DFT results

| crystal | space group | method | Fermi-level density of states g(E_F) in the presence of SOC [per eV per atom] |
|---|---|---|---|
| rhombohedral La2TeI2 | R-3m | r2SCAN+rVV10 | 0.50 |